Computed values

Calculations on LaMoN3 [C2/c, No. 15] (temperature: 300, mass of: La, mass: 88.9) with Boltzmann equation in the hybrid HSE06, with La's mass set to 88.9 yield a share of the lattice thermal conductivity that is tunnelling between modes at 300 K by the Boltzmann equation in HSE06, with one element's mass changed of 10.00 %, a share of the heat-carrying phonons' scattering that is by four-phonon collisions at 300 K by the Boltzmann equation in HSE06, with one element's mass changed of 5.0 %, a free path beyond which half of the heat is carried at 300 K by the Boltzmann equation in HSE06, with one element's mass changed of 15.0 nm, a lattice thermal conductivity along a at 300 K by the Boltzmann equation in HSE06, with one element's mass changed of 3.51 W/(m K), a lattice thermal conductivity along b at 300 K by the Boltzmann equation in HSE06, with one element's mass changed of 2.92 W/(m K) and a lattice thermal conductivity along c at 300 K by the Boltzmann equation in HSE06, with one element's mass changed of 5.24 W/(m K).